First-principles data

| Compound | Symmetry | Functional | Result |
|---|---|---|---|
| rhombohedral Al4C3 | - | PET-OMat-S (machine-learned potential) | cell volume (hexagonal axes) 244.7 Å³; number of formula units Z 3 |
| monoclinic PoTeSe4 | P2/m, No. 10 | BEEF-vdW | cell volume (Z = 2) 382.3 Å³ |
| YAl2 | Fd-3m | PET-OMATPES (a learned potential that was trained on r2SCAN), at its own relaxed structure and not DFT's | cell volume (24 atoms) 483.8 Å³ |
| L10 FeNi | P4/mmm, No. 123 | optB88-vdW | cell volume (2 atoms) 22.36 Å³ |
| 8H-SiC | P63mc | Vashishta (force field) | cell volume (Z = 8) 165.1 Å³; volume per atom 10.32 Å³ |
| orthorhombic In3Ag3Y3SrBa2 | Imm2, No. 44 | PET-OMAD-S (machine-learned potential) | cell volume (Z = 2) 682.5 Å³ |
| Na3SbS4 | I-43m | r2SCAN+D3(BJ) | cell volume (Z = 2) 355.6 Å³ |
| SrCrF6 | R-3 | DFT (r2SCAN) | cell volume (hexagonal axes) 296.2 Å³; number of atoms in the cell 24; volume per atom 12.34 Å³ |
| rhombohedral BaB2GeO6 | R-3, No. 148 | DFT (PBEsol) | cell volume (hexagonal axes) 350.3 Å³; number of formula units Z 3 |
| tetragonal intermetallic TaCrIr6 | P4/mmm, No. 123 | DFT (PBEsol) | cell volume 112.9 Å³; number of formula units Z 1 |
| rhombohedral chromium protactinium oxide (Cr2Pa2O11) | R-3m, No. 166 | DFT (r2SCAN) | cell volume (hexagonal axes, Z = 3) 874.4 Å³ |
| hexagonal VSi2 | - | DFT (r2SCAN) | cell volume 112.5 Å³; number of formula units Z 3 |
| Ca3PbSe4 | Pmmm | DFT-LDA | cell volume 203.3 Å³; number of atoms in the cell 8; volume per atom 25.41 Å³ |
| Rb2CdF4 | I4/mmm | r2SCAN+rVV10 | cell volume (Z = 2) 265.0 Å³ |
| NiSO4·H2O | C2/c | r2SCAN+rVV10 | cell volume (Z = 4) 334.4 Å³ |
| Ge2Si2C | Imm2 | PET-OMat-S (machine-learned potential) | cell volume 346.1 Å³; number of atoms in the cell 20 |
| Heusler FeCo2Ge | - | DFT (r2SCAN) | cell volume 185.4 Å³; number of atoms in the cell 16 |
| rhombohedral intermetallic La2Co5Ga2 | R-3m, No. 166 | DFT (r2SCAN) | cell volume (hexagonal axes) 867.2 Å³; number of atoms in the cell 54 |
| orthorhombic cesium gold chloride (Cs4AuCl3) | Cmmm, No. 65 | r2SCAN+rVV10 | cell volume 679.0 Å³; number of formula units Z 2 |
| triclinic RbVO8I2 | P-1, No. 2 | DFT (r2SCAN) | cell volume 394.1 Å³; number of formula units Z 2 |
| tetragonal hafnium telluride (HfTe) | P4/nmm, No. 129 | DFT (r2SCAN) | cell volume (4 atoms) 103.2 Å³; volume per atom 25.81 Å³ |
| TiNbAl6 | C2/m | PET-OMat-S (machine-learned potential) | cell volume 255.2 Å³; number of formula units Z 2 |
| orthorhombic tantalum tungsten nitride (TaW4N5) | Amm2, No. 38 | hybrid DFT (HSE06) | cell volume 203.2 Å³; number of formula units Z 2 |
| NaBaHfNbO6 | F-43m | DFT (PBEsol) | cell volume 536.5 Å³; number of formula units Z 4 |
| monoclinic Nb4As3P | C2, No. 5 | DFT (r2SCAN) | cell volume 274.4 Å³; number of formula units Z 2 |
| cubic intermetallic TaPt7 | Fm-3m, No. 225 | MS-B86bl | cell volume 485.6 Å³; number of formula units Z 4; volume per atom 15.17 Å³ |
| tetragonal intermetallic Cu2IrIn | P4/mmm, No. 123 | DFT (r2SCAN) | cell volume 57.16 Å³; number of atoms in the cell 4 |
| tetragonal intermetallic Ta3In | P4/nmm, No. 129 | r2SCAN+rVV10 | cell volume (8 atoms) 152.3 Å³; volume per atom 19.04 Å³ |
| tetragonal EuCmV2O8 | I-4m2, No. 119 | DFT (r2SCAN) | cell volume (24 atoms) 338.4 Å³ |
| hexagonal intermetallic Ti2RhPtGa2 | P-6m2, No. 187 | rVV10 | cell volume 92.75 Å³; number of formula units Z 1 |
| monoclinic potassium chromium plutonium selenide (K2CrPu2Se6) | C2/m, No. 12 | r2SCAN+rVV10 | cell volume (22 atoms) 647.5 Å³ |
| tetragonal intermetallic Sc5PtIn4 | P4/mmm, No. 123 | DFT (r2SCAN) | cell volume (10 atoms) 214.6 Å³ |